Ir2Rh7 (P-31m), (11-20) facet, 9.3 Å thick film; HSE; vacuum work function 4.85 eV
SrZnAl (C2/m); r²SCAN; stiffness matrix element C11 72.7 GPa; stiffness matrix element C12 25.9 GPa; stiffness matrix element C13 17.5 GPa; stiffness matrix element C22 95.7 GPa; stiffness matrix element C23 27.4 GPa; stiffness matrix element C33 68.5 GPa
LiMnH4P4O14 (P-1); r2SCAN+U+rVV10; effective mass of holes in a direction inclined at 2° to [101] 30 m0
Hf3SnO8 (P2); HSE; calculated direct band gap 5.63 eV; calculated band gap including spin-orbit coupling 5.51 eV
Hf4Si2GeZn (P-6m2); HISS; volume 19.8 Å³/atom
SrGa4O7 (C2/c); r²SCAN; modulus of rigidity 37.5 GPa; Young modulus 100 GPa; lateral contraction ratio ν 0.34; D_calc 4.65 g/cm³; bulk modulus B 102 GPa; AU 0.78
LiZn2VMoO8 (R3); r²SCAN; modulus of rigidity 16 GPa; Young modulus 41 GPa
Rb2La2PaS6 (C2/m); r2SCAN+rVV10 shifted to the HSE06 gap; refractive index extrapolated to infinite wavelength 2.08; ion-clamped dielectric constant 4.32; index of refraction at 589 nm 2.48; Δn(λ → ∞) 0.178; birefringence (λ = 589 nm) 0.614; E_onset (direct absorption, α = 1/μm) 2.06 eV